With LDA, we obtain for rock-salt NaCl (Fm-3m) a cell volume (Z = 4) of 165.1 Å³ and a volume per atom of 20.64 Å³. Calculations on silver copper tin antimonide (Ag4Cu5Sn2Sb) (Cm) with r²SCAN yield a cell volume (Z = 2) of 395.5 Å³ and a volume per atom of 16.48 Å³.